Simulation summary

* Sc3BBi (space group Pm-3m): DFT-r2SCAN K0 82 GPa
* YAlO3 (110) covered by rhombohedral InSe (0001): r2SCAN+rVV10 work of separation W_sep 0.33 J m-2, shortest film–substrate distance 3.04 angstrom, interfacial dipole shift -0.01 eV
* TaV5Cr6 (space group Cmmm): DFT-r2SCAN maximum ρλ over the transport axes 9.66 ×10⁻¹⁶ Ω m², spin polarisation of the current -15 %
* LaSc4Cu5 (space group P4/mmm): DFT-r2SCAN interband part of Im ε(ω) at a photon energy of 3 eV 9.2, interband part of Im ε(ω) at a photon energy of 5 eV 7.5
* KNa2PuBr6 (space group R3): r2SCAN+U VBM-referenced center of mass of the occupied Br 4p partial DOS -1.88 eV
* Fe5B6 (space group Cmmm): DFT-r2SCAN maximum local magnetic moment 1.90 μ_B, magnetic polarization J 1.22 T, unsigned degree of spin polarisation at EF 44 %, magnetic energy difference ΔE = E_other − EFM (lowest-energy other order) 7 meV per magnetic atom
* Ba2ZrMnO6 (space group Fm-3m): MN15-L (remark: not the ground state) total magnetic moment per atom 0.3 μ_B/atom
* RbPmTe2 (space group R-3m): r2SCAN+rVV10 density of states effective mass for electrons 1.3 mₑ, effective density of states in the conduction band at 300 K 3.8e+19 cm^-3, CB1–CB2 separation 1.97 eV, effective mass of a hole (m*h) 0.54 mₑ, effective hole mass for density of states calculations 1.1 mₑ, effective valence band density of states (300 K) 2.7e+19 cm^-3